Calculated properties

Sr2UHfP4 [P2/m]
functional: DFT-r2SCAN
magnetic moment: 0.23 μB/atom

Ni4CaSr [F-43m, cubic]
functional: DFT-r2SCAN
magnetic moment: 0.11 μB/atom

V2MgO6 [C2/m, monoclinic]
functional: r2SCAN+rVV10
magnetic moment: 0.00 μB/atom

Pd7Ti3 [C2/m, monoclinic]
functional: DFT-r2SCAN
magnetic moment: 0.00 μB/atom

FeNi4Zn [C2/m]
functional: DFT-r2SCAN
magnetic moment: 0.82 μB/atom

HoNaS2 [R-3m, rhombohedral]
functional: DFT-PBEsol
remark: not the ground state
magnetic moment: 1.00 μB/atom

BiCr2IrO8 [Cmmm]
functional: r2SCAN+U
magnetic moment: 0.33 μB/atom

Ag2SrF4 [I4/mcm, tetragonal]
functional: r2SCAN+rVV10
magnetic moment: 0.00 μB/atom

C12H8CuN4O2 [P-1, triclinic]
functional: r2SCAN+rVV10
magnetic moment: 0.04 μB/atom

TiZnCu2Te4 [P-42m, tetragonal]
functional: HSE06+D3
magnetic moment: 0.00 μB/atom

Cu2LiO2 [Pnma, orthorhombic]
functional: DFT-r2SCAN
magnetic moment: 0.00 μB/atom

aragonite-type EuCO3
functional: DFT-r2SCAN
magnetic moment: 1.40 μB/atom

AlMnCu2 Heusler alloy [Fm-3m, cubic]
functional: DFT-r2SCAN
magnetic moment: 0.94 μB/atom
observed: saturation moment per atom 1.03 μB (Heusler, 0 K)

In6Sc9NaK2Se18 [Cmcm, orthorhombic]
functional: r2SCAN+rVV10
magnetic moment: 0.00 μB/atom

Cd2HgPt3 [P4/nmm, tetragonal]
functional: DFT-r2SCAN
magnetic moment: 0.00 μB/atom

(10-10) MnSrCs2Br6 surface [P-3m1, trigonal], 13.3-Å-thick slab
functional: SOGGA
magnetic moment: 0.50 μB/atom

orthorhombic Bi2Se3 [Pnma, orthorhombic]
functional: optB88-vdW
magnetic moment: 0.00 μB/atom

NiPtBa2Sb2 [P-6m2, hexagonal]
functional: DFT-PBEsol
magnetic moment: 0.04 μB/atom

Ta2Ti6C7 [Fm-3m, cubic]
functional: DFT-r2SCAN
magnetic moment: 0.00 μB/atom

Mn2Fe3GaS8 [R-3m]
functional: DFT-HSE06
magnetic moment: 0.93 μB/atom

W3Ta13 [Pm-3m, cubic]
functional: DFT-r2SCAN
magnetic moment: 0.00 μB/atom

MnLiAgAsTe4 [I-4, tetragonal]
functional: DFT-PBEsol
magnetic moment: 0.50 μB/atom

Pb4Zr3TiO12 [Pm]
functional: HSEsol
magnetic moment: 0.00 μB/atom

PuHgCs2Cl6 [Pmmn, orthorhombic]
functional: r2SCAN+rVV10
magnetic moment: 0.00 μB/atom

In3Pt12Fe [P4/mmm, tetragonal]
functional: mBEEF
magnetic moment: 0.30 μB/atom

VKHSe2O7 [P21/m, monoclinic]
functional: r2SCAN+U
magnetic moment: 0.00 μB/atom

AuSe6Br2 [P-1]
functional: r2SCAN+rVV10
magnetic moment: 0.00 μB/atom

RuMg2O4 [Fd-3m, cubic]
functional: DFT-r2SCAN
magnetic moment: 0.00 μB/atom

UCdPbO6 [Cmmm, orthorhombic]
functional: DFT-r2SCAN
magnetic moment: 0.00 μB/atom

Al2PtIrFe2Mn2 [P-4m2, tetragonal]
functional: DFT-r2SCAN
magnetic moment: 0.01 μB/atom

beta-NiZn [Pm-3m]
functional: DFT-r2SCAN
remark: the magnetic order is undecided
magnetic moment: 0.10 μB/atom

MnYbSi [Pnma, orthorhombic]
functional: DFT-r2SCAN
magnetic moment: 0.00 μB/atom